DFT results

[r2SCAN meta-GGA] ScZr in C2/m: E_form = 0.0 eV atom⁻¹
[r2SCAN+U+rVV10] In4Ti3Br12 in No. 8: E_form = -1.1 eV atom⁻¹
[r2SCAN meta-GGA] Co2Rh7 in P-31m: E_form = 0.0 eV atom⁻¹
[r2SCAN meta-GGA] Zr4TaNbN6 in No. 6: E_form = -1.7 eV atom⁻¹
[HSE06 hybrid DFT] SbTeO in I4/mmm (remark: doubtful: it includes the strain energy of another functional's geometry): E_form = -0.4 eV atom⁻¹
[r2SCAN meta-GGA] Ba2YbBiO6 in No. 148: E_form = -2.6 eV atom⁻¹
[r2SCAN+U] NiMoO3 in No. 161: E_form = -1.6 eV atom⁻¹
[r2SCAN+rVV10] IrMoO5 in No. 15: E_form = -1.4 eV atom⁻¹
[r2SCAN+rVV10] KLi2(OH)3 in No. 63: E_form = -1.6 eV atom⁻¹
[r2SCAN meta-GGA] Sn3O(PO4)3 in P21/m: E_form = -2.0 eV atom⁻¹
[r2SCAN meta-GGA] Li6CuF12 in No. 148: E_form = -2.3 eV atom⁻¹
[r2SCAN+rVV10] BPH4 in No. 144: E_form = -0.2 eV atom⁻¹